According to DFT-HSE06, Al_Be in Cd2BeO3 (Cmc21) (remark: further charges may be stable) has a (+/0) defect level above the top of the valence band of 2.12 eV and a (+/0) defect level below the bottom of the conduction band of 0.03 eV.
At the DFT-r2SCAN level, the (N_O + C_O) complex in monoclinic hafnia (remark: C_O–N_O(+7) may not be converged; the host may rearrange around C_O–N_O(+5); a level of C_O–N_O may be missing) shows a (7+/5+) defect level above the top of the valence band of -0.57 eV.
According to r2SCAN with HSE06 band edges, interstitial As in HfSiO4 (I41/amd) (remark: further charges may be stable) has a (0/−) defect level above the top of the valence band of 4.19 eV, a (0/−) defect level below the bottom of the conduction band of 3.06 eV, a (−/3−) defect level above the top of the valence band of 5.00 eV and a (−/3−) defect level below the bottom of the conduction band of 2.24 eV.
According to r2SCAN+rVV10 with HSE06 band edges, v_Sb in ScSbTe3 (Pnma) has a (+/−) defect level above the top of the valence band of 0.23 eV, a (+/−) defect level below the bottom of the conduction band of 0.92 eV, a (−/3−) defect level above the top of the valence band of 0.54 eV and a (−/3−) defect level below the bottom of the conduction band of 0.61 eV.
According to DFT-HSE06, v_Ga in InGa7N8 (Cm) (on the 2a site, fractional coordinates 0.09, 0, 0.67) (remark: further charges may be stable) has a (3+/2+) defect level above the top of the valence band of 0.80 eV, a (3+/2+) defect level below the bottom of the conduction band of 1.89 eV, a (2+/+) defect level above the top of the valence band of 0.94 eV, a (2+/+) defect level below the bottom of the conduction band of 1.76 eV, a (+/−) defect level above the top of the valence band of 1.21 eV and a (+/−) defect level below the bottom of the conduction band of 1.48 eV.
At the r2SCAN with HSE06 band edges level, v_Lu in sodium lutetium sulfide (R-3m) (remark: further charges may be stable) shows a (2+/+) defect level above the top of the valence band of 0.13 eV, a (2+/+) defect level below the bottom of the conduction band of 3.15 eV, a (+/2−) defect level above the top of the valence band of 1.07 eV, a (+/2−) defect level below the bottom of the conduction band of 2.21 eV, a (2−/3−) defect level above the top of the valence band of 1.45 eV and a (2−/3−) defect level below the bottom of the conduction band of 1.83 eV.
According to r2SCAN with HSE06 band edges, v_Ga in Ba4Ga2O7 (P21/c) (4e Wyckoff site, (x, y, z) = (0.07, 0.07, 0.2)) has a (3+/2+) defect level above the top of the valence band of 0.41 eV, a (3+/2+) defect level below the bottom of the conduction band of 4.64 eV, a (2+/+) defect level above the top of the valence band of 0.96 eV, a (2+/+) defect level below the bottom of the conduction band of 4.08 eV, a (+/0) defect level above the top of the valence band of 1.51 eV and a (+/0) defect level below the bottom of the conduction band of 3.53 eV.
At the DFT-HSE06 level, the (v_W + Cl_Se) complex in 2H-tungsten diselenide (remark: Cl_Se–v_W(-3) may not be converged; at or just beyond a band edge in HSE06) shows a (2−/3−) defect level above the top of the valence band of 1.50 eV and a (2−/3−) defect level below the bottom of the conduction band of -0.05 eV.
According to r2SCAN with HSE06 band edges, Cu_Mg in CsMgH3 (R-3m) (multiplicity 6, Wyckoff letter c, fractional position 0, 0, 0.38) (remark: further charges may be stable) has a (3+/2+) defect level above the top of the valence band of 0.64 eV, a (3+/2+) defect level below the bottom of the conduction band of 3.03 eV, a (2+/+) defect level above the top of the valence band of 0.70 eV, a (2+/+) defect level below the bottom of the conduction band of 2.98 eV, a (+/0) defect level above the top of the valence band of 2.33 eV and a (+/0) defect level below the bottom of the conduction band of 1.35 eV.
According to DFT-HSE06, As_i in InAl2As3 (Cc) (remark: further charges may be stable) has a (0/−) defect level above the top of the valence band of 0.93 eV and a (0/−) defect level below the bottom of the conduction band of 1.11 eV.
According to DFT-HSE06, v_Se in CsErZnSe3 (Cmcm) (8f site, fractional coordinates 0, 0.38, 0.56) (remark: further charges may be stable; 4f levels left out) has a (2+/+) defect level above the top of the valence band of 1.25 eV, a (2+/+) defect level below the bottom of the conduction band of 1.79 eV, a (+/0) defect level above the top of the valence band of 1.30 eV and a (+/0) defect level below the bottom of the conduction band of 1.74 eV.
At the r2SCAN with HSE06 band edges level, H_i in orthorhombic barium indate shows a (+/−) defect level above the top of the valence band of 1.97 eV.